Computed values

Crystal	Symmetry	Case	Functional	Remark	Result
Al2 Ga1 N2 P1	Cm, monoclinic	-	r²SCAN	-	m_h* (harmonic average over directions) 0.391 m₀
C3 Ge1 Si2	Cm, monoclinic	-	GGA-PBEsol	-	m_h* (harmonic average over directions) 0.618 m₀
Li5 P1 S1	P4/mmm, tetragonal	-	PBEsol+D3(BJ)	-	m_h* (harmonic average over directions) 0.423 m₀
Br4 S1 W1	P-1, triclinic	under 2 GPa pressure	rev-vdW-DF2	doubtful	m_h* (harmonic average over directions) 1.232 m₀
Na5 Np1 O6	C2/m, monoclinic	+1.5% (100) biaxial strain	r²SCAN	-	m_h* (harmonic average over directions) 3.264 m₀; E(ε) − E(0) 2.253 meV/atom; mean biaxial stress (tension positive) 1.828 GPa
Ag2MgGeTe4	I-4	-	GGA-PBEsol	doubtful: the gap is so narrow that the bands may be inverted	m_h* (harmonic average over directions) 0.089 m₀
B2 O9 S2	C2, monoclinic	+1.5% (001) biaxial strain	r2SCAN+rVV10	-	m_h* (harmonic average over directions) 2.729 m₀
Ga7 In1 S1 Se7	P3m1, trigonal	+3% (0001) biaxial strain	r2SCAN+D3(BJ)	-	m_h* (harmonic average over directions) 0.255 m₀; E(ε) − E(0) 15.44 meV/atom; mean biaxial stress (tension positive) 3.235 GPa